Computed values

PBEsol predicts that Be4SeO3 [P-43m] has a unit cell volume (8 atoms) of 72.86 Å³.
B3LYP predicts that rhombohedral La<sub>16</sub>Bi<sub>15</sub>AlO<sub>48</sub> [R3] has a unit cell volume (hexagonal axes, Z = 3) of 4829 Å³.
LDA predicts that monoclinic calcium wolframate [P2/c] has a unit cell volume of 143.0 Å³ and a number of atoms in the cell of 12.
r2SCAN gives Gd2Zr2O7 [Cc] a unit cell volume (44 atoms) of 585.2 Å³.
PBEsol predicts that rhombohedral ScGaO<sub>3</sub> [R3c] has a unit cell volume (hexagonal axes, 30 atoms) of 318.6 Å³.
r2SCAN+rVV10 predicts that orthorhombic Tm<sub>2</sub>Hg [Pnma] has a unit cell volume (12 atoms) of 306.4 Å³.
r2SCAN gives rhombohedral BeCd<sub>3</sub>TeS<sub>3</sub> [R3m] (remark: doubtful: two programs disagree under PBEsol) a unit cell volume (hexagonal axes, Z = 3) of 584.0 Å³ and a volume per atom of 24.33 Å³.
SCAN predicts that full-Heusler Li<sub>2</sub>NaSb [Fm-3m] has a unit cell volume of 313.0 Å³ and a number of atoms in the cell of 16.
HSE06 predicts that orthorhombic Hf<sub>2</sub>ZrNb<sub>6</sub>Mo<sub>3</sub> [Cmmm] has a unit cell volume (24 atoms) of 439.8 Å³.
TM gives Cd4S2TeSe [I-4m2] a unit cell volume (16 atoms) of 359.7 Å³.
PBEsol predicts that SnSi5GeC5 [Cm] has a unit cell volume of 304.2 Å³, a number of formula units Z of 2 and a volume per atom of 12.68 Å³.
r2SCAN gives tetragonal BaVHO<sub>2</sub> [P4/mmm] a unit cell volume (Z = 1) of 62.25 Å³ and a volume per atom of 12.45 Å³.
r2SCAN gives tetragonal Sc<sub>2</sub>FeC<sub>2</sub> [I4/mmm] a unit cell volume (Z = 2) of 133.5 Å³.
HSE06+D3(BJ) gives IF5 [Cmc21] a unit cell volume (24 atoms) of 406.0 Å³.
rVV10 predicts that W2STeSe2 [Cm] (remark: doubtful: it relaxed to a cell whose proportions differ from the given one's by over 8%) has a unit cell volume of 526.3 Å³ and a number of formula units Z of 4.
PBE predicts that Ba2IrZn3As4 [C2/m] has a unit cell volume (40 atoms) of 914.4 Å³.